Computed values

Crystal, Symmetry, Theory, Remark, Net magnetic moment [μB per formula unit]
Sr2CoO2Cl2, I4/mmm, PBEsol+SOC, other calculations of this phase find no net moment, 2.36
LaRh6SiAs3, P-6m2, r2SCAN, -, 0.00
Li2ThN2, P-3m1, HSE06, -, 0.00
Sc2MnAl3, P63/mmc, r2SCAN, -, 3.36
ZrCrGe, Pnma, r2SCAN, -, 0.00
Sc4AgC2I, R-3m, r2SCAN+rVV10, -, 0.84
Ni2TiO5, C2/c, PBE+U, another spin order may be lower, 2.0
NaAlSiO4, Pca21, r2SCAN+rVV10, -, 0.00
SrMn2O4, Pmmn, r2SCAN+U, -, 0.00
RbKSn2O3, R-3m, r2SCAN, -, 0.00
Co2Pd, P-3m1, LDA, -, 3.75
Fe2CoPd, P4/mmm, revPBE, another spin order may be lower, 7.68
KAmO3, Pm-3m, r2SCAN, -, 0.00
FePd2Pt, Pmmm, PBE, another spin order may be lower, 3.92
AcGaN2, P212121, r2SCAN, -, 0.00
Mg2CoO3, P-3m1, LDA, another spin order may be lower, 3.0
pavonite (AgBi3S5), -, r2SCAN+rVV10, -, 0.00
Ni6Mn5Fe, C2/m, PBEsol, doubtful; another spin order may be lower, 9.24
Tl2VCl3F3, Fmm2, HSE06, another spin order may be lower, 1.00
BaAg2Au3, P6/mmm, LDA, -, 0.00
V2SSe2Te, P3m1, LDA, -, 0.03
MgCdGa, F-43m, PBEsol, -, 0.00
CsK(SCN)2, P1, r2SCAN, -, 0.00
TaAlGe, Fdd2, r2SCAN, -, 0.00
Cs4TiS4, P-43m, PBE, -, 0.00
Cs5Na4Ce3F18, P1, r2SCAN+U, the magnetic order is undecided, 3.0
AsPSe3, R3, r2SCAN, -, 0.00
Hf3CoPt2Sn3, Imm2, r2SCAN, the magnetic order is undecided, 0.69
MnSi2, Cmce, r2SCAN, -, 0.0
Zr2RuGa3, P63/mmc, r2SCAN, -, 0.76
Co2Ni2Cu5C, P3m1, r2SCAN, the magnetic order is undecided, 5.05
D8₈ Mn5Si3, -, r2SCAN+D3, -, 13.86